First-principles data

Compound & Space group & Case & Method & Remark & Result \\
\hline
Ti$_{8}$GeBi$_{2}$ & C2/m & - & r²SCAN & - & total spin moment (SOC included) 1.06 μB per formula unit \\
Li$_{3}$NdPm$_{2}$Te$_{6}$ & C2/m & - & r2SCAN+rVV10 & - & volume 29.9 Å³/atom \\
yellow-phase RbSnI$_{3}$ & Pnma & - & r2SCAN+rVV10 & - & effective hole mass parallel to b 0.89 m_e; m$_{h}$* (∥ c) 0.91 m_e; hole effective mass along [100] 1.1 m_e \\
ScInS$_{3}$ & Cmc2$_{1}$ & p-type transport & HSE06 + SOC & - & maximum S²σ/τ at 900 K for abs(S) ≥ 100 μV/K 22 ×10¹⁰ W/(m K² s) \\
Ho$_{4}$Co$_{3}$Ga$_{16}$ & P4/mmm & - & r²SCAN & - & plasma energy 2.74 eV; r.m.s. Fermi speed 5.67 ×10⁵ m/s; product of resistivity and mean free path 39.3 ×10⁻¹⁶ Ω m²; smallest principal plasma frequency 1.55 eV; maximum plasma frequency 3.18 eV; resistivity–mean free path product along the best axis 30.2 ×10⁻¹⁶ Ω m² \\
Nb$_{2}$FeCo$_{9}$ & P4/mmm & - & r²SCAN & - & hyperbolic bandwidth 0.00 eV; average imaginary part of the interband relative permittivity (800–2500 nm) 51 \\
Fr2RbAmCl6 & Fm-3m & - & r2SCAN+rVV10 shifted to the HSE06 gap & - & optical absorption edge at 10 μm⁻¹ (direct transitions only) 6.82 eV; linear absorption coefficient (direct transitions, 589 nm) 0.00 per μm; limiting efficiency of a 0.5-micrometre-thick solar cell based on the direct absorption spectrum 0.6 % \\
MoMn3Pd12 & P4/mmm & - & r²SCAN & - & site-projected magnetic moment of Mo 0.21 Bohr magnetons \\
SrMo(PO$_{4}$)$_{2}$ & P$\bar{1}$ & - & r2SCAN+U & - & 4d-projected electron count per Mo site in the occupied bands 3.7; barycentre of the filled part of the Mo 4d band referenced to the valence band edge E$_{v}$ -3.41 eV; 3p-projected electron count per P site in the occupied bands 1.0; barycentre of the filled part of the P 3p band referenced to the valence band edge E$_{v}$ -5.49 eV; 2p-projected electron count per O site in the occupied bands 5.0; barycentre of the filled part of the O 2p band referenced to the valence band edge E$_{v}$ -3.31 eV \\
BaCa$_{2}$MgTe$_{4}$ & Cmcm & - & r2SCAN+rVV10 & - & Ba-site V$_{zz}$ -3.98 ×10²¹ V/m²; electric field gradient asymmetry η at the barium nucleus 0.22; Ba quadrupolar coupling magnitude 22.7 MHz; max. NQR freq. (Ba) 11.5 MHz; Ca-site V$_{zz}$ 0.95 ×10²¹ V/m²; electric field gradient asymmetry η at the calcium nucleus 0.22 \\
Cd3Zn2Te4Se & Cm & at 6 GPa & revM06 & - & calculated energy band gap 3.33 eV \\
Sb$_{2}$TeSe$_{2}$ & R3m & conduction electrons & r2SCAN + SOC & The undoped crystal's own electrons and holes change the coefficient by 10 μV/K or more up to 10¹⁹ per cm³ at 600 K and up to 10¹⁹ at 900 K, and the second set's often at heavier doping and lower temperature too. Those values, of which some even have their sign reversed, hang on the gap, and on giving electrons and holes the same relaxation time. r2SCAN usually makes a gap too narrow. HSE06 gives these bands a gap of 0.32 eV & Seebeck coefficient α for a doping density of 1e+18/cm³ at 300 K -305 μV/K; Seebeck coefficient α for a doping density of 1e+19/cm³ at 300 K -130 μV/K; Seebeck coefficient α for a doping density of 1e+20/cm³ at 300 K -54 μV/K \\
ScInSe3 & Cmc21 & - & HSE06 + SOC & - & ratio of a-axis electrical conductivity to relaxation time at 600 K without doping 2.3e-05 ×10¹⁸ per Ω m s; ratio of a-axis electrical conductivity to relaxation time at 900 K without doping 0.0029 ×10¹⁸ per Ω m s; σ$_{b}$/τ (undoped, 600 K) 2.6e-05 ×10¹⁸ per Ω m s; σ$_{b}$/τ (undoped, 900 K) 0.0023 ×10¹⁸ per Ω m s; undoped conductivity σ along lattice vector c divided by scattering time τ at 600 K 4e-05 ×10¹⁸ per Ω m s; undoped conductivity σ along lattice vector c divided by scattering time τ at 900 K 0.0048 ×10¹⁸ per Ω m s \\
MgCd$_{2}$S$_{3}$ & Imm2 & - & r2SCAN+rVV10 & - & magnetic moment 0.00 μB/atom \\
Pm$\bar{3}$m ScAl$_{3}$(111) on top of R$\bar{3}$m Bi$_{2}$Te$_{2}$Se(0001) & - & - & r2SCAN+rVV10 & - & shortest film–substrate distance 2.88 Å \\
Sr$_{2}$Rh$_{3}$IrSb$_{4}$(0 0 1) & P$\bar{4}$m2 & terminated by a half-occupied layer of Sr over Sb & r²SCAN & - & electron work function 2.20 eV \\